Calculated properties

| formula | space group | theory | formation energy [eV/atom] |
|---|---|---|---|
| LuScTa2O8 | #3 | r2SCAN meta-GGA | -3.52 |
| CaRhO3 | Cmcm | r2SCAN meta-GGA | -1.92 |